First-principles data

BaZn(SeO4)2 [R-3] / DFT (r2SCAN) / distance to the convex hull 23 meV atom⁻¹ / cohesive energy 4.04 eV atom⁻¹ / density ρ 4.91 g/cm^3